DFT results

When Pb2CoI6 [C2/m, monoclinic] is calculated with r²SCAN+rVV10, the cell volume (18 atoms) is 706.2 Å³.
When Al2Pt2LaZn [P-3m1, trigonal] is calculated with LDA, the volume of the conventional unit cell (Z = 1) is 109.1 Å³ and the volume per atom is 18.18 Å³.
We ran HSE on cubic CaRbF3 and found that its unit cell volume (5 atoms) is 89.85 Å³.
We ran r²SCAN+rVV10 on Hg3NI3 [Pm, monoclinic] and found that its volume of the conventional unit cell is 213.6 Å³ and its number of atoms in the cell is 7.
When La6CuZn [P4/mmm] is calculated with GGA-PBEsol, the unit cell volume (Z = 1) is 230.3 Å³.
When zincblende InN is calculated with GGA-PBEsol, the volume of the conventional unit cell is 124.0 Å³ and the number of formula units Z is 4.
We ran r²SCAN+rVV10 on NiP2Se7 [C2/m, monoclinic] and found that its unit cell volume is 3942 Å³, its number of formula units Z is 16 and its volume per atom is 24.64 Å³.
When InSbO2 [R-3m, rhombohedral] is calculated with SevenNet-l3i5 (machine-learned potential), the cell volume (hexagonal axes) is 196.2 Å³ and the number of formula units Z is 3.
We ran LDA on VMnInBr6 [P312, trigonal] and found that its cell volume V (Z = 1) is 247.2 Å³ and its volume per atom is 27.47 Å³.
When Ti2HfSe6 [P-31c, trigonal] is calculated with r²SCAN+D3(BJ), the cell volume V is 412.7 Å³ and the number of formula units Z is 2.
We ran LDA on AlAsO4 [I-4] and found that its unit-cell volume is 182.2 Å³ and its number of atoms in the cell is 12.
When AgCaCl4 [I4/mcm, tetragonal] is calculated with r²SCAN, the cell volume V (24 atoms) is 584.3 Å³.
When Be5P4F10 [P-4m2, tetragonal] is calculated with r²SCAN+rVV10, the volume of the unit cell is 274.9 Å³ and the number of formula units Z is 1.
When W3MoO8 [Pm-3m, cubic] is calculated with r²SCAN, the conventional cell volume is 120.1 Å³ and the number of formula units Z is 1.
When CdHgSe2 [P3m1] is calculated with Stillinger-Weber (force field), the unit-cell volume is 111.7 Å³, the number of formula units Z is 1 and the volume per atom is 27.92 Å³.
We ran PET-OMat-S+D3(BJ) (machine-learned potential) on CoSi4O10 [P4/ncc, tetragonal] and found that its unit cell volume (60 atoms) is 799.5 Å³.